First-principles data

Compound	Space group	Theory	Result
triclinic InZnAgS₃	P1	DFT-LDA	volume of the unit cell 129.2 Å³; number of atoms in the cell 6
rhombohedral Sn₇Ge₂₄MoTe₃₂	R3m	r2SCAN+rVV10	volume of the unit cell (hexagonal axes) 5447 Å³; number of atoms in the cell 192; volume per atom 28.37 Å³
monoclinic NiSiO₃	C2/c	r2SCAN meta-GGA	unit cell volume 426.8 Å³; number of atoms in the cell 40
tetragonal ZnCdGe₂P₄	I4̄	r2SCAN+rVV10	unit cell volume 335.2 Å³; number of formula units Z 2